Computed values

[HSE06] InGa2B2P5 (space group R3m), (11-20) surface, 7.3 Å film: conduction band minimum below the vacuum level = 4.2 eV
[LDA] ordered Mg₀.₂Cd₀.₄Hg₀.₄Te (space group R3m), (11-20) facet, slab thickness = 6.9 Å: conduction band minimum below the vacuum level = 3.9 eV
[HSE12] AgBO2 (space group C2/c), (001) surface, 5.7 Å film: conduction band minimum below the vacuum level = 3.3 eV
[HSE06] zinc-blende Ge₀.₅Si₀.₅, (111) facet, outermost layer Si, subsurface Ge, from the bulk band edges: conduction band minimum below the vacuum level = 4.1 eV